DFT results

RbSrPdF6 [No. 74] was studied in r2SCAN, where its TMF equals 302 K, its Weiss temperature equals -325 K, its total magnon bandwidth W_mag equals 150 meV and its largest spin-wave velocity equals 90 km/s. TiAuZn [No. 194] was studied in PBEsol, where its wavenumber of the lowest-lying optical phonon at the Brillouin zone centre (negative if imaginary) equals 69.23 cm^-1, its phonon-limited in-plane resistivity ρab at 300 K equals 47.98 uOhm cm, its c-axis electron-phonon resistivity at 300 K equals 18.33 uOhm cm, its electron-phonon mass enhancement parameter λ equals 0.383 and its electron mean free path at 300 K equals 4.923 nm. Within r2SCAN, TiNbPd2 [No. 123] is found to have a net magnetization of 0.00 μB per atom. Within r2SCAN+U, NaCu2UI8 [No. 2] is found to have a formation enthalpy of -0.76 eV atom⁻¹. Within r2SCAN+rVV10, C15H10BrClO2S [P-1] is found to have an electron effective mass at 7° from the b axis of 2.0 m_e, an electron effective mass me* at 18° from the (001) normal of 8.4 m_e and a CB effective mass me* at 22° from the a* direction of 16 m_e. KLiPb2Br6 [No. 146] was studied in r2SCAN shifted to the HSE06 gap with spin–orbit coupling, where its calculated E_onset − Eg equals 0.03 eV, its photon energy at which the direct absorption coefficient reaches 10 μm⁻¹ equals 3.24 eV, its direct-transition absorption coefficient α(589 nm) equals 0.00 per μm and its photovoltaic efficiency limit of a 0.5 μm film from direct optical transitions equals 8.6 %. Within r2SCAN, Cr2Co3Ni3 [No. 69] (remark: doubtful: the cells may be in different spin or electronic states, so their differences needn't come from the stated change) is found to have a net magnetization of 0.98 μB per atom. Within r2SCAN+rVV10, La3Au3Bi4 [No. 220] is found to have a modulus of rigidity of 38.6 GPa, a Young's modulus E of 98.8 GPa, a Poisson's ratio σ of 0.28, a volumetric mass density of 11.1 g/cc, a bulk modulus of 74.5 GPa and an elastic anisotropy (universal index) of 0.03. Within r2SCAN+U and HSE06, TaV2O6 [No. 1] is found to have an ε_inf of 5.08, an ionic part of the relative permittivity of 11.4, an index of refraction (n) of 2.25, a double refraction of 0.165, a below-gap reflectance of 0.149 and an electronic polarizability of 14.1 Å³ per formula unit. FrFeTe2 [No. 71] was studied in r2SCAN+rVV10, where its Fe 3d PDOS per atom integrated over occupied states equals 6.5, its centroid of the occupied Fe 3d PDOS (E_VBM = 0) equals -3.63 eV, its Te 5s PDOS per atom integrated over occupied states equals 1.9, its centroid of the occupied Te 5s PDOS (E_VBM = 0) equals -10.78 eV, its Te 5p PDOS per atom integrated over occupied states equals 4.8 and its centroid of the occupied Te 5p PDOS (E_VBM = 0) equals -2.05 eV. Within r2SCAN, ScZr5Ir6 [No. 12] is found to have a CIE L* of 78, a CIELAB a* (+ red, − green) of 0.00, a colour coordinate b* of 8 and a colour coordinate C* (CIELAB) of 8. Au2Cu [No. 129] was studied in HSE06, where its average volume per atom equals 15.7 Å³ per atom.